PET-MAD-S 1.6 (machine-learned potential) run on SrGa2Al (Pnma) finished: unit cell volume = 364.0 Å³, number of formula units Z = 4, volume per atom = 22.75 Å³
DFT-r2SCAN run on Ti5CN4 (I4/m) finished: volume of the conventional unit cell = 193.0 Å³, number of atoms in the cell = 20
DFT-r2SCAN run on La2ZnSi2 (C2/m) finished: unit cell volume = 469.0 Å³, number of atoms in the cell = 20
rSCAN run on BaSrZr2O6 (Fm-3m) finished: unit cell volume = 581.4 Å³, number of formula units Z = 4
r2SCAN+U run on BaSmCuO2(BO3) (P4bm) finished: cell volume (18 atoms) = 224.8 Å³, volume per atom = 12.49 Å³
DFT-HSE06 run on PdRuSi2 (P4mm) finished: unit-cell volume (4 atoms) = 53.81 Å³
SevenNet-l3i5 (machine-learned potential) run on BaMgC2O6 (R-3m) finished: unit cell volume (hexagonal axes, 30 atoms) = 380.4 Å³, volume per atom = 12.68 Å³
DFT-PBEsol run on In2AlGa2As4Sb (Cm) finished: volume of the conventional unit cell = 519.7 Å³, number of atoms in the cell = 20
DFT (LDA) run on tetragonal SrWO4 finished: unit cell volume = 332.1 Å³, number of atoms in the cell = 24
rVV10 run on AlClI2 (P1) finished: conventional cell volume (Z = 2) = 258.1 Å³
r2SCAN+rVV10 run on SrAgAs (P6_3/mmc) finished: unit-cell volume (6 atoms) = 146.7 Å³
DFT-r2SCAN run on TiTaPt2 (P4/mmm) finished: conventional cell volume (Z = 1) = 62.68 Å³
PET-OMat-S (machine-learned potential) run on double perovskite Cs2KInF6 finished: unit cell volume (40 atoms) = 840.6 Å³
vdW-DF-C09 run on Ir2PtRuSi4 (Pm) finished: unit cell volume = 113.9 Å³, number of formula units Z = 1
DFT-r2SCAN run on TiPd5Sb (P4/mmm) finished: cell volume (7 atoms) = 117.1 Å³, volume per atom = 16.73 Å³
r2SCAN+rVV10 run on Ba2NF (P-3m1) finished: volume of the unit cell = 87.04 Å³, number of atoms in the cell = 4
DFT-r2SCAN run on VRe5N3 (P6_3mc) finished: volume of the unit cell (Z = 2) = 200.5 Å³
MS1 run on TiTaNbIr (F-43m) finished: conventional cell volume = 255.3 Å³, number of atoms in the cell = 16, volume per atom = 15.96 Å³
SOGGA11 run on Cu3PS4 (P-43m) finished: volume of the unit cell (Z = 1) = 139.1 Å³, volume per atom = 17.38 Å³
DFT-PBEsol run on Pb2ZrTiO6 (P4mm) finished: conventional cell volume (10 atoms) = 135.1 Å³
DFT-r2SCAN run on Ge2As2S7 (Pna2_1) finished: unit-cell volume (44 atoms) = 1465 Å³
DFT-r2SCAN run on CoAl (P2_13) finished: volume of the unit cell (Z = 4) = 93.85 Å³, volume per atom = 11.73 Å³
PET-OMat-S (machine-learned potential) run on Hf3FeCo2 (P4/mmm) finished: unit cell volume = 93.88 Å³, number of formula units Z = 1, volume per atom = 15.65 Å³
DFT-PBEsol run on HfPdAgIn (F-43m) finished: conventional cell volume (16 atoms) = 285.0 Å³